{"formula": "GaInSe3", "sg": "P2_1/m, No. 11", "xc": "optB88-vdW", "remark": "doubtful: it includes the strain energy of another functional's geometry", "formation energy [eV per atom]": -0.5}